Simulation summary

NbSiSb (space group P4/nmm)
functional: DFT-r2SCAN
ρλ along the worst axis: 53.5 ×10⁻¹⁶ Ω m²

Sr3MgGa (space group Cmcm, No. 63)
functional: DFT-r2SCAN
ρλ along the worst axis: 36.0 ×10⁻¹⁶ Ω m²

Sc2CuZn (space group P4/mmm)
functional: DFT-r2SCAN
ρλ along the worst axis: 11.6 ×10⁻¹⁶ Ω m²

Ti3Ta2C4 (space group C2/m, No. 12)
functional: DFT-r2SCAN
ρλ along the worst axis: 29.9 ×10⁻¹⁶ Ω m²

La2Pt3Zn (space group Fmmm, No. 69)
functional: DFT-r2SCAN
ρλ along the worst axis: 24.1 ×10⁻¹⁶ Ω m²

Y2ZrIr4Ge3 (space group P-4m2, No. 115)
functional: DFT-r2SCAN
ρλ along the worst axis: 36.0 ×10⁻¹⁶ Ω m²

WRuPd (space group Cmcm)
functional: DFT-r2SCAN
ρλ along the worst axis: 24.8 ×10⁻¹⁶ Ω m²

Ti6Rh5Ge (space group Immm, No. 71)
functional: DFT-r2SCAN
ρλ along the worst axis: 23.3 ×10⁻¹⁶ Ω m²

MnP-type NiGe
functional: DFT-r2SCAN
ρλ along the worst axis: 16.5 ×10⁻¹⁶ Ω m²

ScGeSi (space group Cmcm, No. 63)
functional: DFT-r2SCAN
ρλ along the worst axis: 18.6 ×10⁻¹⁶ Ω m²

Au9Zn4 (space group I4/m, No. 87)
functional: DFT-r2SCAN
ρλ along the worst axis: 10.9 ×10⁻¹⁶ Ω m²

Ca2Pt2P (space group C2/c, No. 15)
functional: DFT-r2SCAN
ρλ along the worst axis: 67.5 ×10⁻¹⁶ Ω m²

CaMn6P4 (space group P-6m2, No. 187)
functional: DFT-r2SCAN
ρλ along the worst axis: 35.3 ×10⁻¹⁶ Ω m²
spin polarization of the current: 6 %

Y6PTe5 (space group C2/m)
functional: r2SCAN+rVV10
ρλ along the worst axis: 38.5 ×10⁻¹⁶ Ω m²

ZrAu2Zn8 (space group Immm, No. 71)
functional: DFT-r2SCAN
ρλ along the worst axis: 35.6 ×10⁻¹⁶ Ω m²

La2RuZn6 (space group C2/m, No. 12)
functional: DFT-r2SCAN
ρλ along the worst axis: 29.6 ×10⁻¹⁶ Ω m²